formula & symmetry & system & functional & result \\
\hline
M-neodymium orthoniobate & - & at 600 K & DFT-r2SCAN & lattice thermal conductivity κ$_L$ in the a direction 2.2 W/m-K; LTC along the b-axis 1.8 W/m-K; lattice thermal conductivity κ$_l$ in the c direction 2.3 W/m-K \\
cobaltite (cobalt arsenide sulfide) & - & at 600 K & DFT-r2SCAN & lattice thermal conductivity κ$_L$ in the a direction 14 W/m-K; LTC along the b-axis 12 W/m-K; lattice thermal conductivity κ$_l$ in the c direction 15 W/m-K \\
orthorhombic MgZn$_2$S$_3$ & No. 36 & at 600 K & DFT-r2SCAN & κ$_{ph}$ 6.9 W/m-K; κ$_{lat}$ without phonon-isotope scattering 7.0 W/m-K; κ$_{ph}$ with boundary scattering for 100 nm grains 3.5 W/m-K; phonon thermal diffusivity 3.5 mm²/s; C$_V$ 1.95 MJ/(m³ K); anharmonic phonon line width in % of frequency (heat-capacity-weighted average) 3.1 \\
tetragonal BaGd$_2$PdO$_5$ & No. 127 & at 300 K & DFT-r2SCAN & lattice thermal conductivity κ$_L$ in the a direction 2.8 W/m-K; LTC along the b-axis 2.8 W/m-K; lattice thermal conductivity κ$_l$ in the c direction 3.6 W/m-K \\
tetragonal Sc$_2$VO$_4$(AsO$_4$) & No. 119 & at 300 K & DFT-r2SCAN & lattice thermal conductivity κ$_L$ in the a direction 4.5 W/m-K; LTC along the b-axis 4.5 W/m-K; lattice thermal conductivity κ$_l$ in the c direction 4.0 W/m-K \\
orthorhombic ErSeI & No. 59 & at 300 K & r²SCAN+rVV10 & κ$_{ph}$ 2.7 W/m-K; κ$_{lat}$ without phonon-isotope scattering 2.7 W/m-K; κ$_{ph}$ with boundary scattering for 100 nm grains 2.0 W/m-K; phonon thermal diffusivity 2.3 mm²/s; C$_V$ 1.18 MJ/(m³ K); anharmonic phonon line width in % of frequency (heat-capacity-weighted average) 1.4 \\
Ti2Pt2InSb & I-42d & at 300 K & DFT-r2SCAN & lattice thermal conductivity κ$_L$ in the a direction 14 W/m-K; LTC along the b-axis 14 W/m-K; lattice thermal conductivity κ$_l$ in the c direction 13 W/m-K \\
rhombohedral InCr(BO$_3$)$_2$ & No. 148 & at 300 K & r²SCAN+U & κ$_{ph}$ 21 W/m-K; κ$_{lat}$ without phonon-isotope scattering 21 W/m-K; κ$_{ph}$ with boundary scattering for 100 nm grains 10 W/m-K; phonon thermal diffusivity 8.0 mm²/s; C$_V$ 2.66 MJ/(m³ K); anharmonic phonon line width in % of frequency (heat-capacity-weighted average) 0.72 \\
triclinic In$_2$O(PO$_4$) & No. 2 & at 300 K & DFT-r2SCAN & lattice thermal conductivity κ$_L$ in the a direction 3.7 W/m-K; LTC along the b-axis 4.5 W/m-K; lattice thermal conductivity κ$_l$ in the c direction 3.2 W/m-K \\
monoclinic Hg$_2$Mn$_3$O$_8$ & No. 12 & at 600 K & r²SCAN+U & κ$_{ph}$ 2.8 W/m-K; κ$_{lat}$ without phonon-isotope scattering 2.8 W/m-K; κ$_{ph}$ with boundary scattering for 100 nm grains 2.4 W/m-K; phonon thermal diffusivity 0.87 mm²/s; C$_V$ 3.27 MJ/(m³ K); anharmonic phonon line width in % of frequency (heat-capacity-weighted average) 3.2 \\
triclinic SrGe$_2$O$_5$ & No. 2 & at 300 K & DFT-r2SCAN & lattice thermal conductivity κ$_L$ in the a direction 4.3 W/m-K; LTC along the b-axis 4.6 W/m-K; lattice thermal conductivity κ$_l$ in the c direction 5.5 W/m-K \\
InAlO3 & P63/mmc & at 300 K & DFT-r2SCAN & κ$_{ph}$ 29 W/m-K; κ$_{lat}$ without phonon-isotope scattering 29 W/m-K; κ$_{ph}$ with boundary scattering for 100 nm grains 15 W/m-K; phonon thermal diffusivity 10 mm²/s; C$_V$ 2.75 MJ/(m³ K); anharmonic phonon line width in % of frequency (heat-capacity-weighted average) 1.0 \\